When CuF2 [Pbca] is calculated with r²SCAN, the mean altermagnetic splitting is 0.029 eV and the lead of the best altermagnetic order over the best other is 1.1 meV per magnetic atom.